{"formula": "2H-GaP", "xc": "r²SCAN", "cell volume [Å³]": 80.92, "number of atoms in the cell": 4}
{"formula": "SrNiSn3", "sg": "#107", "xc": "GGA-PBEsol", "cell volume [Å³]": 239.6, "number of formula units Z": 2}
{"formula": "Sc3ZrN4", "sg": "Cmmm", "xc": "GGA-PBEsol", "unit cell volume [Å³]": 180.5, "number of formula units Z": 2}
{"formula": "TiTa5C6", "sg": "P-3m1", "xc": "PET-OMAD-S (machine-learned potential)", "unit cell volume [Å³]": 129.3, "number of atoms in the cell": 12, "volume per atom [Å³]": 10.78}
{"formula": "Ba3PbTa2O9", "sg": "#164", "xc": "MN15", "volume of the unit cell (15 atoms) [Å³]": 233.5}
{"formula": "GeSiO4", "sg": "#63", "xc": "r²SCAN", "unit-cell volume [Å³]": 241.7, "number of formula units Z": 4}
{"formula": "Sr4ZnCdBi4", "sg": "Cm", "xc": "MACE-MPA-0 (machine-learned potential)", "unit cell volume [Å³]": 696.1, "number of atoms in the cell": 20}
{"formula": "Cd3MgZn2O6", "sg": "#157", "xc": "MACE-MPA-0 (machine-learned potential)", "cell volume [Å³]": 174.7, "number of formula units Z": 1}
{"formula": "Ca3AsBr3", "sg": "#221", "xc": "GGA-PBEsol", "unit cell volume [Å³]": 201.5, "number of atoms in the cell": 7, "volume per atom [Å³]": 28.78}
{"formula": "LaCu2Sn3", "sg": "P6/mmm", "xc": "HSEsol", "cell volume V (6 atoms) [Å³]": 132.3}
{"formula": "ReOCl3", "sg": "P21/c", "xc": "r2SCAN+rVV10", "cell volume (20 atoms) [Å³]": 442.6, "volume per atom [Å³]": 22.13}
{"formula": "Cu2OF2", "sg": "#15", "xc": "r2SCAN+rVV10", "volume of the conventional unit cell (20 atoms) [Å³]": 218.6}
{"formula": "BiAlCl6", "sg": "#14", "xc": "r2SCAN+rVV10", "volume of the conventional unit cell [Å³]": 908.8, "number of atoms in the cell": 32}
{"formula": "MgIn2P2", "sg": "#194", "xc": "PET-OMat-S (machine-learned potential)", "unit cell volume [Å³]": 233.6, "number of atoms in the cell": 10}
{"formula": "Sn3PbTe4", "sg": "#221", "xc": "HSE", "unit cell volume (Z = 1) [Å³]": 261.9, "volume per atom [Å³]": 32.74}
{"formula": "V2PdN", "sg": "R-3m", "xc": "TM", "cell volume (hexagonal axes) [Å³]": 139.3, "number of atoms in the cell": 12}